Computed values

We ran PBEsol+DMFT at 600 K with U = 3 eV on Mg₂MnTi₃O₈ (R3m) (u: 3.0, double counting: following, bands: pbesol, kelvin: 600) and found that its resistivity's change with a tenth of the assumed scattering rate is 58 %.

We ran r²SCAN+DMFT at 600 K with a fixed double counting on ZrCo3Ge2 (C2/m) and found that its resistivity's change with a tenth of the assumed scattering rate is 70 %.